Calculated properties

## Ga3TeSeS, substitutional cadmium on the gallium site (Cd_{Ga}) (next to 1 Ga and 3 Se) in a sheet, site fraction 1/18
HSE06 results
theoretical HOMO-LUMO energy gap ΔEHL: 0.000 eV

## Ba2Ni(PO4)2 [P21/c, #14]
r2SCAN+U results
electron occupation of the 5p subshell per barium atom: 5.9
centre of gravity of the occupied Ba 5p states with respect to the top of the valence band: -10.37 eV
electron occupation of the 3d subshell per nickel atom: 8.2
centre of gravity of the occupied Ni 3d states with respect to the top of the valence band: -2.29 eV
electron occupation of the 3p subshell per phosphorus atom: 1.1
centre of gravity of the occupied P 3p states with respect to the top of the valence band: -4.80 eV

## RePt2SSe5 [P3m1, #156]
r2SCAN+rVV10 results
remark: doubtful
K0: 43 GPa

## Sc11Ge10 [I4/mmm], at 300 K
r²SCAN results
median heat-carrier MFP: 31 nm
median velocity of the phonons responsible for heat conduction: 3.0 km s⁻¹
median heat-carrier lifetime: 8.6 ps

## olivine-type Mg2SnS4, hole-type charge carriers
HSE06 with spin–orbit coupling results
peak thermoelectric power factor per relaxation time at 300 K: 13 ×10¹⁰ W/(m K² s)
peak thermoelectric power factor per relaxation time at 600 K: 30 ×10¹⁰ W/(m K² s)
peak thermoelectric power factor per relaxation time at 900 K: 40 ×10¹⁰ W/(m K² s)

## Na2InScSeS3 [Pm]
AM05 results
theoretical direct band gap: 1.270 eV

## K2TlWBr8 [P-1]
r2SCAN+U+rVV10 results
saturation magnetization: 0.030 T

## cubic Si(111)/hexagonal MoTe2(0001) stack
r2SCAN+rVV10 results
shortest interatomic distance across the interface: 2.80 angstrom

## V3In [P4/mmm, #123]
MACE-MPA-0 (machine-learned potential) results
heat of formation: 0.04 eV per atom

## YZn3Mn4O12 [Im-3, #204]
r2SCAN+U results
theoretical band gap of the insulating spin channel: 2.76 eV

## Ba3Sn2 [P43212, #96], substitutional carbon on the tin site (C_{Sn})
r2SCAN with HSE06 band edges results
zero-phonon line for electron capture in charge state +1: 0.39 eV
lattice relaxation energy for electron capture by the +1 charge state: 0.09 eV
peak photon energy emitted if electron capture by the +1 charge state is radiative: 0.31 eV
emission FWHM at 300 K for electron capture in charge state +1: 0.16 eV

## L21 Co2HfAl
r²SCAN results
remark: without LO-TO splitting
top zone-centre optical mode: 316 1/cm